Calculated properties

| Crystal | Space group | Method | Remark | Result |
|---|---|---|---|---|
| monoclinic AgInMgTe₃ | Cm | r2SCAN+rVV10 | - | net moment per formula unit 0.00 μB |
| trigonal BiF₆Ni | P312 | r2SCAN+U | - | magnetic moment per formula unit 1.09 μB |
| trigonal Te₂TiTl | P3̄m1 | r²SCAN | the magnetic order is undecided | total magnetic moment per formula unit 0.00 μB |
| orthorhombic AlLiSeTe | Pna2₁ | r2SCAN+rVV10 | - | net magnetic moment per formula unit 0.00 μB |
| orthorhombic FeMo₂Ni₃Si₃ | Pnma | r²SCAN | - | total spin moment per formula unit 3.1 μB |
| orthorhombic AgCs₂F₄ | Cmce | HSEsol | - | net moment per formula unit 1.00 μB |
| cubic BFe₂O₄ | Fd3̄m | GGA-PBE | - | net moment 0.00 μB per formula unit |
| cubic Ba₂FeO₆Pb | Fm3̄m | LDA | not the ground state | total spin moment 3.50 μB per formula unit |
| orthorhombic Fe₅GeZr | Pmn2₁ | r²SCAN | - | net magnetic moment 12.19 μB/formula unit |
| cubic InMnNi₂ | Fm3̄m | r²SCAN | - | magnetic moment 4.88 μB/formula unit |
| LuCrB4 | Pbam | r²SCAN | - | net moment 0.00 μB per formula unit |
| Cs2PtTe2 | Cmcm | optB86b-vdW | - | magnetic moment 0.00 μB/formula unit |
| rhombohedral CrGa₃Rh₄ | R3̄m | r²SCAN | - | net moment per formula unit 0.00 μB |
| cubic Bi₅O₁₂Sr₃ | Ia3̄d | r²SCAN | - | total spin moment 0.00 μB/formula unit |
| Zr5HgC4 | P-3m1 | r²SCAN | - | magnetic moment 0.00 μB per formula unit |
| monoclinic Al₃InN₄ | Cm | r2SCANh | - | magnetic moment 0.00 μB/formula unit |
| orthorhombic CdFe₆Ge₆ | Cmcm | GGA-PBE | another spin order may be lower | total spin moment 10.76 μB per formula unit |
| TiFe2Pd | P4mm | GGA-PBEsol | another spin order may be lower | magnetic moment 4.37 μB/formula unit |
| Hg7Cd24InSe32 | P-43m | r2SCAN+rVV10 | - | total spin moment 0.00 μB/formula unit |
| orthorhombic AgInTe₃Zn | C222 | r²SCAN | - | net moment 0.00 μB per formula unit |
| trigonal GeSb₄Se₇ | P3̄m1 | vdW-DF-cx | - | magnetic moment 0.00 μB/formula unit |
| EuAl2GaSi | I4mm | HSE | another spin order may be lower | magnetic moment 7.12 μB/formula unit |
| Rb4MnFe3F12 | Cmmm | PBE+U | another spin order may be lower | magnetic moment 17.0 μB/formula unit |
| monoclinic CoLi₃MnNiO₆ | C2 | r2SCAN+D3 | in its own antiferromagnetic order | total magnetic moment 0.00 μB per formula unit |